Within DD-r2SCANH with spin-orbit coupling, the lanthanum aluminum oxide La3AlO6 in No. 36 is found to have a theoretical band gap of 6.90 eV.

Within r2SCAN+rVV10, CaZn2P2(0001) (P-3m1) covered by MgBr2(0001) (P-3m1), fit 2 is found to have a work of separation of 0.227 J/m², a shortest distance across of 3.26 Å and an interface dipole of -0.378 eV.

Antisite Se on the Zn sublattice in ordered ZnTe0.25Se0.75 in No. 160 (site 3a at 0 0 0.49, in the growth that favours it most) was studied in r2SCAN+rVV10 with HSE06 band edges (remark: further charges may be stable), where its formation energy with Fermi level at valence band top (charge +2) equals 3.70 eV, its formation energy with Fermi level at valence band top (charge 0) equals 2.78 eV, its formation energy with Fermi level at valence band top (charge -1) equals 3.69 eV and its formation energy with Fermi level at valence band top (charge -2) equals 4.80 eV.

Within r²SCAN, intermetallic Fe2NiAu in No. 123 is found to have a unscreened plasma energy of free electrons of 6.80 eV, a least unscreened plasma energy over polarisations of 6.66 eV, a plasmonic quality −ε1/ε2 at 633 nm of 0.41, a sunlight absorbed by an opaque piece of 33 %, a daylight through a 10 nm film of 24 % and a width of hyperbolic range of 0.00 eV.

Within r²SCAN, Ba(IO3)2·H2O in No. 15 (remark: has imaginary modes; without LO-TO splitting) is found to have a highest zone-center phonon of 3584 cm⁻¹.

Within r²SCAN, intermetallic Y2MgZn2 in No. 65 (remark: metallic, and in good metals electrons carry most of the heat) is found to have a bulk over shear modulus of 1.74, a longitudinal sound speed of 4.55 km/s, a transverse sound speed of 2.59 km/s, a mean sound speed of 2.88 km/s, a Debye temperature of 301 K and a minimum lattice thermal conductivity of 0.67 W/(m K).

A F substitutional on Se in As2Se3 in No. 2 (site 2i at 0.32 0.78 0.89) was studied in DD-RSH-CAM, where its transition level above valence band (+1/-1) equals 1.04 eV and its transition level below conduction band (+1/-1) equals 1.10 eV.

Within r2SCAN+rVV10, Cu2CdGeTe4(001) (I-42m) covered by HfGe2(010) (Cmcm) (remark: this method failed a lab check: work of separation) is found to have a work of separation of 1.51 J/m².

Within r²SCAN, TaRhPtCu in I-4m2 is found to have a states at Fermi level with spin-orbit coupling of 0.38 per eV per atom and a cohesive energy with spin-orbit coupling of 6.05 eV/atom.

Within r²SCAN, the (001) surface of LaMoO4F in C2/m (ending in O over Mo) is found to have an outer atoms move out from slab middle (O) of -0.08 Å.

the hafnium zirconium vanadium nitride Hf2ZrV3N6 in No. 189 was studied in GGA-PBEsol, where its volume equals 10.1 Å³ per atom.

Within r2SCAN with HSE06's edges, intermetallic Er2MgGa2 in No. 127 (remark: 4f levels left out) is found to have a Schottky barrier for electrons against GaN(10−10) by r2SCAN with HSE06's edges of 1.40 eV and a Schottky barrier for holes against GaN(10−10) by r2SCAN with HSE06's edges of 1.80 eV.